SrAl2NbO6 [I-42m] by SevenNet-l3i5 (machine-learned potential) → volume of the unit cell (20 atoms) 205.8 Å³
CdPbSSe [R3m] by GGA-PBE → volume of the unit cell (hexagonal axes, 12 atoms) 301.8 Å³
S2Sr [I4/mcm] by r²SCAN → volume of the unit cell (Z = 4) 288.7 Å³
O4SbSc [I41/a] by r²SCAN → volume of the unit cell 267.9 Å³, number of atoms in the cell 24, volume per atom 11.16 Å³
Al8As4PSb3 [R3m] by r²SCAN → volume of the unit cell (hexagonal axes) 1197 Å³, number of formula units Z 3, volume per atom 24.94 Å³
CNTi2 [Pmmm] by GGA-PBE → volume of the unit cell 158.1 Å³, number of atoms in the cell 16, volume per atom 9.878 Å³
La4Sn2BrCl3 [P-3m1] by r²SCAN+rVV10 → volume of the unit cell 631.0 Å³, number of formula units Z 2
Ca4N2Sn3Sr3 [Cmmm] by r²SCAN → volume of the unit cell (24 atoms) 630.5 Å³, volume per atom 26.27 Å³